crystal	symmetry	functional	unit-cell volume [Å³]	number of atoms in the cell
RuRh3Al4	P4/mmm	rMS-RPBEl	106.6	8